Simulation summary

[PBE] WNbO4 [P-421m]: volume of the unit cell (Z = 2) = 140.8 Å³
[RPBE] cubic strontium fluoride: volume of the unit cell (Z = 4) = 212.8 Å³
[r2SCAN+rVV10] orthorhombic Ba2La3NdCu2O10 [Amm2]: volume of the unit cell (Z = 2) = 537.1 Å³
[PBEsol] tetragonal Nb5MoCo4 [P4/mmm]: volume of the unit cell = 142.5 Å³, number of formula units Z = 1
[PBE] monoclinic Zr7C3N4 [C2/m]: volume of the unit cell (28 atoms) = 351.2 Å³
[r²SCAN] rhombohedral Ga3AlO6 [R3]: volume of the unit cell (hexagonal axes) = 280.3 Å³, number of atoms in the cell = 30
[vdW-DF-cx] tetragonal CuAlCl4 (cuprous aluminum tetrachloride) [I-4]: volume of the unit cell = 275.9 Å³, number of formula units Z = 2
[PET-OMAD-S (machine-learned potential)] CaAuAs [P-6m2]: volume of the unit cell = 66.43 Å³, number of formula units Z = 1, volume per atom = 22.14 Å³
[r²SCAN] Mg12Ni2Cd3 [I4/mmm]: volume of the unit cell (34 atoms) = 687.5 Å³
[PBEsol] tetragonal TiIrRhPb [I-4m2]: volume of the unit cell (8 atoms) = 127.9 Å³, volume per atom = 15.98 Å³
[r²SCAN] trigonal Al2GaN3 [P3m1]: volume of the unit cell (Z = 2) = 128.8 Å³
[HSE03] cubic Nb6PdGa [Pm-3]: volume of the unit cell (8 atoms) = 137.1 Å³
[r²SCAN] tetragonal ZnCdSn2As4 [I-4]: volume of the unit cell = 428.7 Å³, number of atoms in the cell = 16
[r2SCAN+rVV10] cubic Cs2NaRhF6 [Fm-3m]: volume of the unit cell = 647.6 Å³, number of formula units Z = 4
[PET-OMat-S (machine-learned potential)] orthorhombic Mg5Sn2 [Ibam]: volume of the unit cell = 662.8 Å³, number of atoms in the cell = 28
[r2SCAN+rVV10] triclinic C2H10Ga2Ge4N2O12 [P-1]: volume of the unit cell (Z = 1) = 323.5 Å³
[PBE] tetragonal WRhCo2 [P4/mmm]: volume of the unit cell (4 atoms) = 50.41 Å³, volume per atom = 12.60 Å³
[PET-MAD-S 1.6 (machine-learned potential)] tetragonal Ga2AlNSb2 [I-4m2]: volume of the unit cell (Z = 2) = 265.2 Å³
[r²SCAN] monoclinic VP4 (vanadium tetraphosphide) [C2/c]: volume of the unit cell = 331.4 Å³, number of atoms in the cell = 20
[PBE] orthorhombic LiB6C [Amm2]: volume of the unit cell = 244.5 Å³, number of atoms in the cell = 32
[TM] trigonal CsKAg2Te2 [P-3m1]: volume of the unit cell = 198.0 Å³, number of formula units Z = 1
[r2SCAN+U] monoclinic MgMnV4O12 [C2]: volume of the unit cell = 485.6 Å³, number of atoms in the cell = 36
[HSE06] orthorhombic La4Pt4SbAs3 [Imm2]: volume of the unit cell = 554.1 Å³, number of formula units Z = 2
[r²SCAN] monoclinic YBS3 [C2/m]: volume of the unit cell (20 atoms) = 364.2 Å³
[PBEsol] rhombohedral CdSiN2 [R-3m]: volume of the unit cell (hexagonal axes) = 180.2 Å³, number of formula units Z = 3, volume per atom = 15.02 Å³
[rVV10] orthorhombic C8O4Te2 [Pca21]: volume of the unit cell = 888.3 Å³, number of formula units Z = 4
[PBEsol] trigonal Ca2LaS3 [P-3m1]: volume of the unit cell = 138.1 Å³, number of formula units Z = 1
[r²SCAN] monoclinic InCl (indium(I) chloride) [Cm]: volume of the unit cell = 364.4 Å³, number of atoms in the cell = 12
[r2SCAN+U] NiCrO3 [R3c]: volume of the unit cell (hexagonal axes, 30 atoms) = 283.2 Å³
[r2SCAN+rVV10] monoclinic SnGeO4 [P2/c]: volume of the unit cell (24 atoms) = 251.3 Å³
[PBEsol] cubic MgZrRhIn [F-43m]: volume of the unit cell = 291.8 Å³, number of formula units Z = 4, volume per atom = 18.24 Å³
[MACE-MPA-0 (machine-learned potential)] scheelite strontium tungstate [I41/a]: volume of the unit cell = 370.6 Å³, number of atoms in the cell = 24